PuCoRbS3 (space group Cmcm) by r2SCAN meta-GGA => energy above hull 0.0 meV/atom, cohesive energy 4.42 eV/atom, states at Fermi level 0.14 per eV per atom, unenhanced Sommerfeld coefficient 2.04 mJ/(mol K²), density 5.29 g/cm³, formation energy with spin-orbit coupling -1.497 eV/atom
Ga5Cu6La3 (space group Immm) by r2SCAN meta-GGA => energy above hull 66 meV/atom, cohesive energy 3.94 eV/atom, states at Fermi level 0.61 per eV per atom, unenhanced Sommerfeld coefficient 20.3 mJ/(mol K²), density 7.50 g/cm³
Al2Zn9Ca (space group I4_1/amd) by r2SCAN meta-GGA => energy above hull 39 meV/atom, cohesive energy 2.03 eV/atom, states at Fermi level 0.27 per eV per atom, unenhanced Sommerfeld coefficient 7.6 mJ/(mol K²), density 5.89 g/cm³
Pt5TiP (space group P4/mmm) by PBEsol+DMFT => electronic heat capacity coefficient γ 10.962 mJ/(mol K²)
UBiNa2O6 (space group P2_1/c) by r2SCAN meta-GGA => energy above hull 60 meV/atom, cohesive energy 4.94 eV/atom, states at Fermi level 0.41 per eV per atom, unenhanced Sommerfeld coefficient 9.6 mJ/(mol K²), density 7.02 g/cm³, formation energy with spin-orbit coupling -2.219 eV/atom
Pr2ThS5 (space group Pnma) by r2SCAN meta-GGA => vibrational entropy (50 K) 27.2 J/(mol K), vibrational entropy (100 K) 86.4 J/(mol K), vibrational entropy (200 K) 188.8 J/(mol K), vibrational entropy (298 K) 260.0 J/(mol K), vibrational entropy (600 K) 394.4 J/(mol K), vibrational entropy (1000 K) 495.2 J/(mol K)
SnIr5Hf2 (space group Pbam) by r2SCAN meta-GGA => energy above hull 0.0 meV/atom, cohesive energy 7.28 eV/atom, states at Fermi level 0.34 per eV per atom, unenhanced Sommerfeld coefficient 6.40 mJ/(mol K²), density 18.54 g/cm³, formation energy with spin-orbit coupling -0.812 eV/atom
Ag9Zr (space group C2/m) by r2SCAN meta-GGA => energy above hull 33 meV/atom, cohesive energy 3.14 eV/atom, states at Fermi level 0.39 per eV per atom, unenhanced Sommerfeld coefficient 9.2 mJ/(mol K²), density 9.96 g/cm³
AgNiTe (space group P4/nmm), fixed NiCuTe cell by PBEsol+DMFT => electronic heat capacity coefficient γ 3.417 mJ/(mol K²)
glassy HfTaOx (Hf:Ta = 78:22) by r²SCAN+rVV10 (remark: a learned potential made the glass) => vibrational entropy at 300 K 2.45 k_B per atom, zero-point energy 68.7 meV/atom
AlPt5P (space group P4/mmm) by r2SCAN meta-GGA => energy above hull 0.0 meV/atom, cohesive energy 5.72 eV/atom, states at Fermi level 0.12 per eV per atom, unenhanced Sommerfeld coefficient 2.03 mJ/(mol K²), density 16.4 g/cm³, formation energy with spin-orbit coupling -0.620 eV/atom
ScYS2 (space group P4/mmm) by DFT (PBEsol) => mean linear thermal expansion coefficient at 300 K 12.65 10⁻⁶/K, mean Grüneisen parameter at 300 K 1.970, heat capacity at constant pressure at 300 K 94.08 J/(mol K), entropy at 298.15 K 115.80 J/(mol K)
TiLiTe2 (space group P-3m1), fixed LiScTe2 cell by PBEsol+DMFT => electronic heat capacity coefficient γ 25.792 mJ/(mol K²)
Rh2Zn5Ga (space group Pbam) by r2SCAN meta-GGA => energy above hull 43 meV/atom, cohesive energy 3.00 eV/atom, states at Fermi level 0.37 per eV per atom, unenhanced Sommerfeld coefficient 6.96 mJ/(mol K²), density 9.17 g/cm³
Ta2MnFe (space group P4/mmm) by PBEsol+DMFT => electronic heat capacity coefficient γ 16.760 mJ/(mol K²)
ZrVNb2N4 (space group Pmm2), on the lattice of ZrTaNb2N4 by PBEsol+DMFT => electronic heat capacity coefficient γ 12.808 mJ/(mol K²)